- HfGeS3 in Pnma: r²SCAN+rVV10 net moment 0.00 μB/formula unit
- 1:2 ordered perovskite barium magnesium tantalum oxide: r²SCAN+rVV10 magnetic moment 0.00 μB/formula unit
- monoclinic KMoO₃F in P2₁/m, monoclinic: HSE06 total magnetization 0.00 μB per formula unit
- tetragonal Mg₈Ga₁₁Sn₈As₂₇ in I4̄m2, tetragonal: r²SCAN+rVV10 total magnetic moment 0.00 μB/formula unit
- tetragonal NaMnP in P4/nmm, tetragonal: r²SCAN+rVV10 magnetic moment per formula unit 0.00 μB
- rhombohedral Li₈HfO₆ in R3̄, rhombohedral: r2SCAN magnetic moment 0.00 μB per formula unit
- rhombohedral ScRhS₃ in R3̄, rhombohedral: r2SCAN total magnetization 0.00 μB per formula unit
- Mn3Ir13 in Amm2: LDA (remark: not the ground state) net magnetic moment 6.03 μB/formula unit